Compound & Symmetry & Theory & Remark & Result \\
\hline
intermetallic NbAgCo₄ & F4̄3m & r²SCAN & doubtful & cell volume (24 atoms) 308.6 Å³; volume per atom 12.86 Å³ \\
MgHg₃Se₃Te & Amm2 & GGA-PBEsol & - & cell volume 475.6 Å³; number of formula units Z 2; volume per atom 29.73 Å³ \\
intermetallic ZrTiV₃Ir & R3m & HSEsol & - & cell volume (hexagonal axes) 272.9 Å³; number of formula units Z 3 \\
KNaHgTe2 & I-4m2 & LDA & - & cell volume 304.2 Å³; number of atoms in the cell 10; volume per atom 30.42 Å³ \\
TiMoSe₄ (titanium molybdenum selenide) & P6̄m2 & PBE+D3(BJ) & - & cell volume 121.5 Å³; number of atoms in the cell 6 \\
Mo₂AsB & P6̄m2 & GGA-PBEsol & - & cell volume (Z = 1) 52.98 Å³ \\
Cd₅ZnSTe₅ & P3m1 & Stillinger-Weber (force field) & - & cell volume (Z = 1) 376.2 Å³; volume per atom 31.35 Å³ \\
C2H6N10S2 & P-1 & HSE06+D3(BJ) & - & cell volume (Z = 1) 212.3 Å³ \\
Ge₃N₄ & I4̄3d & GGA-PBEsol & - & cell volume (Z = 4) 315.5 Å³; volume per atom 11.27 Å³ \\
Cu₄TiS₄ (copper titanium sulfide) & I4̄2m & HSE & - & cell volume (36 atoms) 638.6 Å³ \\
MgZnO₂ (magnesium zinc oxide) & Pna2₁ & HSE & - & cell volume 189.9 Å³; number of formula units Z 4; volume per atom 11.87 Å³ \\
ZrCu4Al8 & I4/mmm & r²SCAN & - & cell volume 376.0 Å³; number of formula units Z 2; volume per atom 14.46 Å³ \\
Zr₂MoGe₆ (zirconium molybdenum germanide) & C222 & BLYP & - & cell volume 334.8 Å³; number of formula units Z 2 \\
Zn2SnSb2Te & P3m1 & r2SCAN+rVV10 & - & cell volume (Z = 1) 180.7 Å³; volume per atom 30.12 Å³ \\
GaAl₃O₆ (gallium aluminum oxide) & P1̄ & r2SCAN+rVV10 & - & cell volume 190.8 Å³; number of atoms in the cell 20; volume per atom 9.540 Å³ \\
Mg₂Zn₅S₇ (magnesium zinc sulfide) & R3m & GGA-PBEsol & - & cell volume (hexagonal axes, 42 atoms) 844.9 Å³; volume per atom 20.12 Å³ \\
Al₂MoO₆ (aluminum molybdenum oxide) & P4₂/mnm & HSE & - & cell volume 171.5 Å³; number of atoms in the cell 18 \\
low cristobalite (SiO₂) & - & r²SCAN & - & cell volume (Z = 4) 172.6 Å³ \\
ScNbO4 & I41/a & HSE & - & cell volume (24 atoms) 260.8 Å³; volume per atom 10.87 Å³ \\
Ta₃Sb₂ (tantalum antimonide) & R3̄m & r2SCAN+SOC & - & cell volume (hexagonal axes) 634.0 Å³; number of formula units Z 6 \\
CaHOF & R3m & optB88-vdW & - & cell volume (hexagonal axes) 166.3 Å³; number of formula units Z 3; volume per atom 13.86 Å³ \\
TmP & Fm-3m & r2SCAN+D4 & not the ground state & cell volume 175.3 Å³; number of atoms in the cell 8; volume per atom 21.91 Å³ \\
Hf3Fe4Al & R-3m & r²SCAN & - & cell volume (hexagonal axes) 341.9 Å³; number of atoms in the cell 24 \\
LiCuTe & P63mc & r2SCAN+rVV10 & - & cell volume (6 atoms) 111.1 Å³ \\